Simulation summary

We ran r2SCAN with HSE06 band edges on boron incorporated on the silicon sublattice (B_Si) in silicon(IV) oxide (I-42d, No. 122) (growth conditions giving the lowest defect formation energy) (remark: further charges may be stable) and found that its formation energy with Fermi level at valence band top (charge 0) is 1.54 eV and its formation energy with Fermi level at valence band top (charge -1) is 4.92 eV. We ran r2SCAN with HSE06 band edges on aluminum incorporated on the zirconium sublattice (Al_Zr) in tetragonal zirconium oxide (growth conditions giving the lowest defect formation energy) and found that its formation energy with Fermi level at valence band top (charge +2) is -0.38 eV, its formation energy with Fermi level at valence band top (charge +1) is 0.75 eV, its formation energy with Fermi level at valence band top (charge 0) is 2.60 eV and its formation energy with Fermi level at valence band top (charge -1) is 3.61 eV. We ran r2SCAN with HSE06 band edges on carbon incorporated on the oxygen sublattice (C_O) in sodium orthogermanate (P-1, No. 2) (2i site, fractional coordinates 0.35, 0.85, 0.93, growth regime where this defect forms most readily) and found that its formation energy with Fermi level at valence band top (charge +4) is -3.88 eV, its formation energy with Fermi level at valence band top (charge +3) is -3.02 eV, its formation energy with Fermi level at valence band top (charge +1) is 0.83 eV, its formation energy with Fermi level at valence band top (charge 0) is 3.50 eV and its formation energy with Fermi level at valence band top (charge -1) is 7.40 eV. When a silver antisite on the niobium site (Ag_Nb) in NbAgRb2S4 (Fddd, No. 70) (growth conditions giving the lowest defect formation energy) is calculated with r2SCAN+rVV10 with HSE06 band edges, the formation energy with Fermi level at valence band top (charge 0) is 2.39 eV, the formation energy with Fermi level at valence band top (charge -1) is 3.64 eV, the formation energy with Fermi level at valence band top (charge -2) is 6.30 eV, the formation energy with Fermi level at valence band top (charge -3) is 9.57 eV and the formation energy with Fermi level at valence band top (charge -4) is 13.35 eV.